Calculated properties

[r2SCAN+rVV10 with HSE06 band edges] Ca2PI(10-14) [R-3m]/ZnS(110) [F-43m] interface: valence band offset ΔE_v (positive if lower in ZnS) = 1.25 eV, conduction band offset ΔE_c (positive if lower in ZnS) = 0.17 eV
[r²SCAN] ZnAlON (space group Pca2_1, no. 29): Pugh's ratio B/G = 2.15, longitudinal wave speed c_L = 7.88 km s⁻¹, S-wave velocity V_S = 4.22 km s⁻¹, average sound velocity = 4.71 km s⁻¹, Debye temperature = 630 K, lower limit of lattice thermal conductivity = 1.8 W m⁻¹ K⁻¹
[r2SCAN on a learned potential's paths] V6Si5 (space group Ibam, no. 72), Va(V) migration, path: the easiest: E_m = 2.42 eV
[r²SCAN] UVSe3 (space group Pnma): effective density of states in the valence band at room temperature = 9.1e+19 cm^-3, separation of the two highest valence bands in the VBM spin channel = 0.00 eV, E_VBM − E_VBM(opposite spin) = 0.53 eV
[WC] Mn3Ge (space group I4/mmm, no. 139), neutral Mn-on-Ge antisite (Mn(Ge)), 32-atom cell: near-Fermi-level density of states (DOS, window half-width ≈ 0.4 eV) = 0.752 states/eV per atom, spin polarisation near the Fermi level = -28.80 %, total spin magnetic moment of the cell = 8.295 Bohr magnetons, largest local magnetic moment (spin contribution) = 2.588 Bohr magnetons
[r²SCAN] Pd6PtBi (space group P4/mmm, no. 123): intraband plasma frequency = 3.87 eV, Fermi-surface rms average of v_F = 3.03 ×10⁵ m/s, ρ_0λ product = 11.9 ×10⁻¹⁶ Ω m², ω_p,min = 3.83 eV, largest principal value of ω_p = 3.95 eV, ρ_0λ along the best axis = 10.9 ×10⁻¹⁶ Ω m²
[r²SCAN] ordered Ta0.75Nb0.25C (space group Pm-3m, no. 221): bulk modulus B = 334 GPa
[PET-OMAD-S (machine-learned potential)] Hf3Ta2NbC6 (space group P-3m1, no. 164): min. optical phonon freq. at Γ (imag. as negative) = 73.50 cm-1
[r²SCAN] Sc3ZnGa3 (space group C2/m, no. 12): volume = 18.8 A^3/atom
[r²SCAN] Cu3Au-type Pt3Sn, -2% biaxial strain in the (001) plane: near-Fermi-level density of states (DOS, window half-width ≈ 0.2 eV) = 0.264 states/eV per atom, average v_F = 3.486 10⁵ m/s, energy difference ΔE with respect to the unstrained lattice = 10.79 meV/atom, mean biaxial stress (tension positive) = -5.635 GPa
[r²SCAN] SrCa4Zn2 (space group P2_1/m, no. 11): DOS at E_F = 0.76 per eV per atom
[MACE-MPA-0 (machine-learned potential)] SrNiRuGe2 (space group I-4m2): min. optical phonon freq. at Γ (imag. as negative) = 107.3 cm-1